Q: What does revPBE give for ordered Ge2.5Sn0.5N4 in Pm, monoclinic?
A: The conventional cell volume (14 atoms) is 190.7 Å³ and the volume per atom is 13.62 Å³.

Q: What does DFT-PBEsol give for MoIr3 in Pm-3m?
A: The volume of the unit cell is 56.95 Å³, the number of formula units Z is 1 and the volume per atom is 14.24 Å³.

Q: What does DFT-PBE give for ordered Cd0.5Hg0.5S in P-4m2, tetragonal?
A: The cell volume (4 atoms) is 107.5 Å³.

Q: What does optB88-vdW give for Ta2Te3Se in P3m1, trigonal?
A: The conventional cell volume is 161.0 Å³ and the number of formula units Z is 1.

Task: estimate the DFT-PBEsol result for AuCu5Sn6 in P-3m1, trigonal.
Answer: unit-cell volume (12 atoms) 227.7 Å³

Task: estimate the r2SCAN+U result for CaAcMo2O8 in I-4, tetragonal.
Answer: unit cell volume (Z = 2) 339.4 Å³

Task: estimate the rVV10 result for CsB3O5 in P212121, orthorhombic.
Answer: conventional cell volume 487.4 Å³ and number of atoms in the cell 36

Q: What does DFT-PBEsol give for TiGaAs in P4/nmm, tetragonal?
A: The cell volume (Z = 2) is 97.87 Å³.

Task: estimate the PET-OMat-S (machine-learned potential) result for TaW2 in Fd-3m, cubic.
Answer: conventional cell volume (24 atoms) 421.2 Å³ and volume per atom 17.55 Å³

Q: What does r2SCAN+U give for CaCoO2 in P63mc, hexagonal?
A: The cell volume is 105.1 Å³ and the number of formula units Z is 2.

Task: estimate the r2SCAN+D3(BJ)-ATM result for SiS2 in P3221, trigonal.
Answer: cell volume V (Z = 3) 191.0 Å³

Task: estimate the DFT-PBE result for Pt2Cu3Al3 in P-6m2, hexagonal.
Answer: cell volume (Z = 1) 120.6 Å³

Task: estimate the MACE-MPA-0 (machine-learned potential) result for GaLuO3 in R3m, rhombohedral.
Answer: volume of the conventional unit cell (hexagonal axes, Z = 3) 194.5 Å³ and volume per atom 12.97 Å³

Task: estimate the DFT-r2SCAN result for CaTh4(AsO4)6 in C2, monoclinic.
Answer: cell volume 914.2 Å³, number of formula units Z 2 and volume per atom 13.06 Å³

Task: estimate the DFT-r2SCAN result for Sr2CuO3 in Immm, orthorhombic.
Answer: cell volume (12 atoms) 173.6 Å³

Task: estimate the r2SCAN+rVV10 result for HfGeTe3 in C2/m, monoclinic.
Answer: cell volume V 609.6 Å³ and number of atoms in the cell 20